First-principles data

r2SCAN gives Cu2In2STe3 (C2) a cell volume of 444.7 Å³, a number of formula units Z of 2 and a volume per atom of 27.80 Å³.

r2SCAN predicts that Mn3Ni4Sb3 (Imm2) has a cell volume (Z = 2) of 314.4 Å³.

PBEsol gives Sr2CaMoO6 (Fm-3m) a cell volume (Z = 4) of 556.1 Å³.

PET-OMAD-S (machine-learned potential) predicts that WMoRu4Cu2 (Amm2) has a cell volume of 213.2 Å³, a number of atoms in the cell of 16 and a volume per atom of 13.33 Å³.

HSE06 gives Mo4Ir (I4/m) a cell volume of 151.6 Å³ and a number of formula units Z of 2.

revPBE+D3(BJ) predicts that zinc-blende HgTe has a cell volume (8 atoms) of 278.5 Å³ and a volume per atom of 34.81 Å³.

r²SCAN+rVV10 predicts that TlAg2EuTe4 (P4mm) has a cell volume (Z = 1) of 228.6 Å³.

r2SCAN predicts that PdPt15Se16 (Fmmm) has a cell volume of 2772 Å³, a number of atoms in the cell of 128 and a volume per atom of 21.66 Å³.